Simulation summary

When HfTi2In2C2 [R-3m] is calculated with r²SCAN, the conventional cell volume (hexagonal axes, Z = 3) is 329.7 Å³ and the volume per atom is 15.70 Å³.

We ran r²SCAN on Cs6CdIn6Sn6 [R-3] and found that its volume of the conventional unit cell (hexagonal axes) is 2383 Å³ and its number of atoms in the cell is 57.

We ran PET-OMat-S (machine-learned potential) on Ag2In [P63/mmc] and found that its unit cell volume (6 atoms) is 118.9 Å³.

When D022 VPd3 is calculated with MACE-MPA-0 (machine-learned potential) (remark: not the ground state), the conventional cell volume (8 atoms) is 118.6 Å³.

We ran SG4 on hexagonal cuprous telluride (Cu2Te) [P6_3/mmc] and found that its unit-cell volume (6 atoms) is 111.9 Å³ and its volume per atom is 18.65 Å³.

When MgCuAl [Pnma] is calculated with DFT-LDA, the unit cell volume (12 atoms) is 185.0 Å³.

When triclinic Sn2S3Se [P-1] is calculated with PET-OMat-S+D3(BJ) (machine-learned potential), the cell volume is 282.9 Å³, the number of formula units Z is 2 and the volume per atom is 23.58 Å³.

We ran DFT-LDA on Cu2SbBr [P3m1] and found that its unit-cell volume is 271.0 Å³, its number of formula units Z is 3 and its volume per atom is 22.59 Å³.

We ran r²SCAN on HfZr3Bi2P2 [P3m1] and found that its unit-cell volume (8 atoms) is 174.6 Å³.

We ran HSE on YAg4Zn2 [I4/mmm] and found that its cell volume V (Z = 2) is 259.9 Å³.

We ran r²SCAN on rhombohedral silylpotassium (KSiH3) [R3m] and found that its volume of the conventional unit cell (hexagonal axes, Z = 3) is 276.6 Å³.

We ran r²SCAN+U+rVV10 on triclinic CsMgCo2Br8 [P-1] and found that its volume of the conventional unit cell (Z = 1) is 355.9 Å³.

We ran GGA-PBEsol on CrB-type vanadium monoboride and found that its cell volume (8 atoms) is 70.81 Å³.

When tetragonal Ba2IrO4 [I4/mmm] is calculated with DFT-LDA, the unit cell volume (Z = 2) is 205.1 Å³.

When FeNi5 [Cmmm] is calculated with r²SCAN, the cell volume V (12 atoms) is 128.7 Å³.

We ran PET-OMAD-S (machine-learned potential) on orthorhombic ordered Be2Hf0.25Zr0.75 [Fmmm] and found that its cell volume V is 634.6 Å³ and its number of atoms in the cell is 48.

We ran AM05 on tetragonal NaBiTe2 [I4_1/amd] and found that its cell volume V is 517.9 Å³, its number of atoms in the cell is 16 and its volume per atom is 32.37 Å³.

We ran rev-vdW-DF2 on Ge2SbScSe5 [P3m1] and found that its unit cell volume is 217.1 Å³, its number of atoms in the cell is 9 and its volume per atom is 24.12 Å³.

When AlNb2C [Cm] is calculated with GGA-PBEsol (remark: doubtful: it relaxed to a cell whose proportions differ from the given one's by over 8%), the conventional cell volume (Z = 2) is 114.6 Å³.

We ran PET-MAD-S 1.6 (machine-learned potential) on trigonal Cu2Al [P-3m1] and found that its cell volume (6 atoms) is 73.65 Å³ and its volume per atom is 12.27 Å³.

We ran r²SCAN on WP2 [C2/m] and found that its unit cell volume (12 atoms) is 176.5 Å³.

We ran r²SCAN+D4 on hexagonal lanthanum sulfoiodide (LaSI) [P6_3mc] and found that its cell volume is 212.1 Å³, its number of atoms in the cell is 6 and its volume per atom is 35.35 Å³.

We ran r²SCAN on rhombohedral barium manganese tungstate (Ba2MnWO6) [R-3m] and found that its volume of the unit cell (hexagonal axes) is 865.8 Å³ and its number of atoms in the cell is 60.

We ran HSE on orthorhombic Li2CuTaSe4 [Pma2] and found that its unit cell volume is 451.7 Å³ and its number of atoms in the cell is 16.

When trigonal Mg2CdO3 [P-3m1] is calculated with r²SCAN, the cell volume V (6 atoms) is 63.24 Å³.

We ran r²SCAN on CrMnB2 [Amm2] and found that its unit cell volume is 66.96 Å³, its number of formula units Z is 2 and its volume per atom is 8.370 Å³.

We ran GGA-PBE on TaSbO5 [Amm2] and found that its unit cell volume is 201.2 Å³ and its number of formula units Z is 2.

We ran GGA-PBEsol on rhombohedral barium titanium oxide [R3m] and found that its cell volume (hexagonal axes) is 191.9 Å³ and its number of formula units Z is 3.

When HgIBr [Cmc21] is calculated with r²SCAN+rVV10, the cell volume V (12 atoms) is 429.8 Å³.

When monoclinic LiBa2Fe2N3 [C2/c] is calculated with r²SCAN, the cell volume V is 549.8 Å³ and the number of atoms in the cell is 32.

When tetragonal TaAg3 [P4/mmm] is calculated with SCAN, the volume of the conventional unit cell (4 atoms) is 69.36 Å³.

We ran HSE12s on orthorhombic WIr2Co [Ama2] (remark: doubtful) and found that its volume of the conventional unit cell is 222.3 Å³, its number of atoms in the cell is 16 and its volume per atom is 13.90 Å³.